Computed values

Compound, Symmetry, Case, Functional, "E_f(q = +1, EF = E_VBM) [eV]", "E_f(q = 0, EF = E_VBM) [eV]", "E_f(q = -1, EF = E_VBM) [eV]", "E_f(q = -2, EF = E_VBM) [eV]"
chalcopyrite MgSiAs2, I-42d, "Nd on Mg's site, in the growth that favours it most", r²SCAN with HSE06 band edges, 1.10, 2.79, 4.69, 7.21